## BeTeO4 (I-4, No. 82)
LDA results
unit cell volume (12 atoms): 168.6 Å³